MgBe2Se3 in Cc by DFT (r2SCAN) -> explicit (electron-phonon) part of the temperature derivative of the energy gap at 300 K -0.44 meV/K, electron-phonon zero-point renormalization of the band gap (fixed lattice) -160 meV, explicit electron-phonon contribution to the Eg shift at 300 K (zero-point plus thermal) -237 meV
Ti2Fe3 in I4/mmm by DFT (r2SCAN) -> mean imaginary dielectric constant ε₂ due to interband transitions at wavelengths of 800 to 2500 nm 36
CsLiCeCl5 in C2/c by r²SCAN+U -> zz component of the Cs electric-field-gradient tensor in its principal axis system 7.91 ×10²¹ V/m², Cs quadrupolar asymmetry parameter ηQ 0.07, magnitude of e²qQ/h at the Cs site 0.656 MHz, highest nuclear quadrupole resonance frequency of cesium 0.141 MHz, zz component of the Li electric-field-gradient tensor in its principal axis system -0.022 ×10²¹ V/m², Li quadrupolar asymmetry parameter ηQ 0.91
Bi2STeI2, freestanding sheet by SCAN (remark: doubtful) -> IP 6.39 eV
Sc2Ni17 in R-3m by DFT (r2SCAN) -> Sc 3d partial density of states at the Fermi level per eV per Sc atom 0.27, Ni 3d partial density of states at the Fermi level per eV per Ni atom 1.08
Ta2MoCo9 in P4/mmm by DFT (r2SCAN) -> Im ε_inter at ħω = 3 eV 31, Im ε_inter at ħω = 5 eV 7.7
Cs2RbIrO4 in I-4m2 by DFT (r2SCAN) -> E_hull 12 meV atom⁻¹, E_coh per atom 3.93 eV per atom, density ρ 5.75 g cm⁻³, formation energy per atom including spin-orbit coupling -1.357 eV per atom
Sc5Co in C2/m by DFT (r2SCAN) -> atomic volume 21.9 A^3/atom
Cd2ZnS3 in Imm2, S on Zn's site by r²SCAN with HSE06 band edges -> unpaired electron count at charge +2 0.00, unpaired electron count at charge +1 1, unpaired electron count at charge 0 0.00, unpaired electron count at charge -1 1, unpaired electron count at charge -2 0.00
CaLa2Cu2Zn2Si4 in Immm by DFT (r2SCAN) -> zz component of the Ca electric-field-gradient tensor in its principal axis system 0.71 ×10²¹ V/m², Ca quadrupolar asymmetry parameter ηQ 0.74, magnitude of e²qQ/h at the Ca site 0.699 MHz, highest nuclear quadrupole resonance frequency of calcium 0.141 MHz, zz component of the La electric-field-gradient tensor in its principal axis system -5.20 ×10²¹ V/m², La quadrupolar asymmetry parameter ηQ 0.34
YNi2Zn5 in Immm by DFT (r2SCAN) -> 450 nm reflectance 57 %, 550 nm reflectance 57 %, 633 nm reflectance 67 %, 650 nm reflectance 69 %
Hf2TaC3 in Pnma, neutral C vacancy, C-rich by DFT (r2SCAN) -> ΔEf 0.98 eV
Ca2MgAg4Al3 in P-4m2 by DFT (r2SCAN) -> absorption cross section per particle volume (C_abs/V) for a small sphere immersed in water, 400 to 700 nm 33 μm²/μm³, absorption cross section per particle volume (C_abs/V) for a small sphere immersed in water, 700 to 1350 nm 3.2 μm²/μm³
SiO2 (100) (P4_12_12)/MoSe2 (0001) (P6_3/mmc), lattice match 2 by r²SCAN+rVV10 -> closest atomic contact across the interface 2.56 angstrom
monoclinic zirconia, (Ca_Zr + Si_Zr) complex by hybrid DFT (HSE06) (remark: the host may rearrange around Ca_Zr–Si_Zr(0)) -> metastable acceptor ionization energy (-1/0) 1.88 eV, metastable (-1/0) charge transition level below the CBM 3.33 eV
K8At5Br3 in R-3m by r²SCAN+rVV10 -> E_hull 15 meV atom⁻¹, density ρ 3.97 g cm⁻³, formation energy per atom including spin-orbit coupling -1.585 eV per atom